Computed values

* rhombohedral FeCaTe$_{2}$ (space group R$\bar{3}$m): r²SCAN magnetic moment per atom 0.00 μB per atom
* rhombohedral Sr$_{2}$SeI$_{2}$ (space group R$\bar{3}$m): r2SCAN+rVV10 magnetic moment per atom 0.00 μB per atom